Calculated properties

1. W2Si (011) surface (Fddd): r²SCAN+rVV10 WF 4.4 eV
2. BaCa2Cu (Cmcm): r²SCAN ΔE_hull 84 meV/atom, crystal binding energy relative to isolated atoms 2.50 eV/atom, crystallographic density D_x 3.08 g/cm3
3. NaBS2 (R-3c), F on S's site, site 18e at 0.24 0 0.25, in the growth that favours it most: r²SCAN with HSE06 band edges energy of defect formation with the Fermi level at the gap centre 1.23 eV
4. NiRh6Ga (C2/m): r²SCAN elastic constant C11 401 GPa, elastic constant C12 196 GPa, elastic constant C13 150 GPa, elastic constant C22 349 GPa, elastic constant C23 199 GPa, elastic constant C33 392 GPa
5. diamond cubic Si, Te–Sb defect pair (Te_Si–Sb_Si): HSE binding energy (Sb_Si^{+1} + Te_Si^{+2} → (Sb_Si-Te_Si)^{+3}, energy released on pairing) -1.03 eV, binding energy (Sb_Si^{+1} + Te_Si^{+1} → (Sb_Si-Te_Si)^{+2}, energy released on pairing) -0.38 eV, binding energy (Sb_Si^{+1} + Te_Si^{0} → (Sb_Si-Te_Si)^{+1}, energy released on pairing) 0.39 eV, binding energy (Sb_Si^{+1} + Te_Si^{0} + e⁻ → (Sb_Si-Te_Si)^{0}, energy released on pairing) 0.47 eV
6. WV2Si6 (C222): mBEEF N(E) within ~0.2 eV of E_F 0.415 states/eV per atom
7. K3Na3MgBr8 (R-3m): r²SCAN+rVV10 enthalpy of formation -1.8 eV/atom
8. Ca2NiSi3 (Fmmm): r²SCAN wavelength at the reflectance minimum 460 nm, dip reflectance 35 %
9. Hf2AsSe6 (C2/m): r²SCAN+rVV10 cell volume per atom 25 Å³/atom
10. ordered CaZr0.5Ti0.5GeO5 (P-1): r²SCAN m*_DOS (electrons) 5.3 m_e, effective density of states at the conduction band edge at room temperature 3.1e+20 per cm³, energy separation between the two lowest conduction bands 0.27 eV, effective mass of holes 2.9 m_e, valence-band density-of-states effective mass 4.6 m_e, effective density of states in the valence band at room temperature 2.5e+20 per cm³
11. BZT (Ba3ZnTa2O9), holes: r²SCAN with spin–orbit coupling Seebeck coefficient S at T = 600 K and doping concentration 1e+18 cm⁻³ 847 uV/K, Seebeck coefficient S at T = 600 K and doping concentration 1e+19 cm⁻³ 649 uV/K, Seebeck coefficient S at T = 600 K and doping concentration 1e+20 cm⁻³ 450 uV/K, Seebeck coefficient S at T = 600 K and doping concentration 1e+21 cm⁻³ 254 uV/K
12. Mg5Pd6Sb (Cmmm): r²SCAN Pd 4d partial density of states at the Fermi level per eV per Pd atom 0.22, Sb 5s partial density of states at the Fermi level per eV per Sb atom 0.088, Sb 5p partial density of states at the Fermi level per eV per Sb atom 0.57
13. Fe3Ni4Rh (Pmma): r²SCAN with spin–orbit coupling net spin magnetization 1.58 T
14. YSc3O6 (Ia-3), N substitutional on O (N_O): HSE ZPL (e⁻ capture at q = 0) 3.23 eV, reorganization energy for electron capture by the q = 0 defect 1.19 eV, mean phonon energy of the q → q − 1 electron-capture transition with q = 0 59 meV, lower-bound estimate of the Huang–Rhys parameter S for electron trapping in charge state 0 20.2, classical barrier for nonradiative electron capture in the 0 charge state 0.87 eV, peak emission energy E_em for electron capture at charge 0 (if radiative) 2.04 eV
15. NaCu2O3 (Pmmn), spin-orbit: if heavy: r²SCAN lowest principal value of ρ_e-ph at room temperature from r2SCAN with any correction for spin-orbit interaction 7.78 μΩ·cm, ρ_max/ρ_min over directions (r2SCAN, SOC-corrected where applicable) 125.92, phonon contribution to the resistivity at 77 K from Ziman's formula with the r2SCAN functional and any spin-orbit coupling (SOC) correction 2.24 μΩ·cm, relative increase in electron-phonon resistivity with temperature at room temperature in r²SCAN (spin-orbit correction included, if any) 0.453 % per K, electron Drude lifetime τ_D at room temperature from r2SCAN, with spin–orbit correction if any 20.4 fs, r2SCAN plasma energy including any spin-orbit correction 3.29 eV
16. KAgF3 (Pnma): r²SCAN K rms displacement from equilibrium along a, ⟨u_a²⟩^(1/2), at 298 K 0.157 Å, u_rms(K) along b at 298 K 0.145 Å, √⟨u_c²⟩ of K at 298 K 0.150 Å, Ag rms displacement from equilibrium along a, ⟨u_a²⟩^(1/2), at 298 K 0.104 Å, u_rms(Ag) along b at 298 K 0.094 Å, √⟨u_c²⟩ of Ag at 298 K 0.101 Å
17. Rb4LiPa3S8 (R-3m): HSE theoretical E_g (one spin channel) 3.37 eV
18. NaSbTe2 (R-3m): r²SCAN shifted to the HSE06 gap with spin–orbit coupling theoretical onset energy in excess of the band gap E_g 0.25 eV, direct absorption edge (α = 10 μm⁻¹) 1.45 eV, linear absorption coefficient (direct transitions, 589 nm) 36 per μm, limiting efficiency of a 0.5-micrometre-thick solar cell based on the direct absorption spectrum 24.8 %
19. K2U3O8(SeO3)2 (P-1): r²SCAN theoretical smallest same-k valence-to-conduction gap with SOC 1.85 eV
20. FrK2Cu3As2 (R-3m): r²SCAN+rVV10 ΔE_hull 0.0 meV/atom, crystallographic density D_x 5.17 g/cm3, formation energy with SOC -0.376 eV/atom
21. PmRhTe (F-43m): r²SCAN cell volume per atom 24 Å³/atom
22. ZnMnCr2O6 (R3): r²SCAN+U √⟨u_c²⟩ of O at 298 K 0.068 Å, rms thermal displacement of O atoms normal to the c axis at 298 K 0.064 Å
23. Ni8Ge2B3 (Pmmn): r²SCAN shortest B–B distance 1.81 Å, Ni–B nearest-neighbor distance 2.03 Å, Ni–Ge nearest-neighbor distance 2.34 Å
24. La2Ni5Si3 (Ibam): r²SCAN ε″ (interband, 3 eV) 9.8, ε″ (interband, 5 eV) 8.0